First-principles data

## FeGeSe2 in Pmn21, orthorhombic
DFT (r2SCAN) results
volume: 24.1 Å³ per atom